Cd2BeTe3 (space group Cc) was studied in phonons at Γ and the response to a field (r2SCAN+rVV10), where its low-frequency dielectric constant used as input to AMSET equals 10.2 and its effective PO phonon energy ħω_PO equals 22 meV.
Within phonons at Γ and the response to a field (r2SCAN), SiTe2 (space group P21/c) (temperature: 900, bands: hse06, carriers: electrons, doping: 19) is found to have a low-frequency dielectric constant used as input to AMSET of 7.9 and an effective PO phonon energy ħω_PO of 31 meV.
Within phonons at Γ and the response to a field (r2SCAN+rVV10), In4SnTe7 (space group Pmn21) is found to have a low-frequency dielectric constant used as input to AMSET of 12.1 and an effective PO phonon energy ħω_PO of 17 meV.